Computed values

Crystal	Space group	Theory	Result
Sc₅RhPd₄ intermetallic	No. 123	r²SCAN	unit-cell volume (10 atoms) 176.7 Å³
BaCuO₂ (barium copper oxide)	No. 65	MACE-MPA-0 (machine-learned potential)	unit-cell volume 256.5 Å³; number of formula units Z 4
Ca₂HfNbN₄ (calcium hafnium niobium nitride)	No. 10	HSE06	unit-cell volume (8 atoms) 99.37 Å³
BeHg₃SeTe₃	No. 160	HSE06	unit-cell volume (hexagonal axes, Z = 3) 732.3 Å³